Calculated properties

crystal & space group & theory & result \\
\hline
Y2NiZn & P4/mmm & HISS & cell volume (Z = 1) 84.19 Å³; volume per atom 21.05 Å³ \\
Pt$_2$Mo$_2$Se$_5$Te$_3$ & P3m1, No. 156 & rVV10 & cell volume (12 atoms) 286.9 Å³ \\